Within r2SCAN + SOC, ThRh2 [P63/mmc] (remark: The undoped crystal's own electrons and holes change the coefficient by 10 μV/K or more up to 10²¹ per cm³ at 300 K, up to 10²¹ at 600 K and up to 10²¹ at 900 K, and the second set's often at heavier doping and lower temperature too. Those values, of which some even have their sign reversed, hang on the overlap, and on giving electrons and holes the same relaxation time. HSE06 gives these bands no gap) is found to have a undoped conductivity over relaxation time (300 K) of 78 ×10¹⁸ per Ω m s, a undoped conductivity over relaxation time (600 K) of 81 ×10¹⁸ per Ω m s and a undoped conductivity over relaxation time (900 K) of 86 ×10¹⁸ per Ω m s.

ScIr3B4 [P6_3/m] was studied in r2SCAN + SOC (remark: The undoped crystal's own electrons and holes change the coefficient by 10 μV/K or more up to 10²¹ per cm³ at 300 K, up to 10²¹ at 600 K and up to 10²¹ at 900 K, and the second set's often at heavier doping and lower temperature too. Those values hang on the overlap, and on giving electrons and holes the same relaxation time. r2SCAN can close a real gap. HSE06 gives these bands no gap), where its undoped conductivity over relaxation time (300 K) equals 49 ×10¹⁸ per Ω m s, its undoped conductivity over relaxation time (600 K) equals 51 ×10¹⁸ per Ω m s and its undoped conductivity over relaxation time (900 K) equals 55 ×10¹⁸ per Ω m s.

AuInS [P2_1/c] was studied in r2SCAN + SOC (remark: The undoped crystal's own electrons and holes change the coefficient by 10 μV/K or more up to 10¹⁸ per cm³ at 900 K, and the second set's often at heavier doping and lower temperature too. Those values hang on the gap, and on giving electrons and holes the same relaxation time. r2SCAN usually makes a gap too narrow. HSE06 gives these bands a gap of 1.37 eV), where its undoped conductivity over relaxation time (600 K) equals 0.00021 ×10¹⁸ per Ω m s and its undoped conductivity over relaxation time (900 K) equals 0.016 ×10¹⁸ per Ω m s.

Sr2Bi2O2Te3 [C2/m] was studied in HSE06 + SOC, where its undoped conductivity over relaxation time (best conducting, 900 K) equals 0.12 ×10¹⁸ per Ω m s, its undoped conductivity over relaxation time (second, 600 K) equals 0.0028 ×10¹⁸ per Ω m s and its undoped conductivity over relaxation time (second, 900 K) equals 0.094 ×10¹⁸ per Ω m s.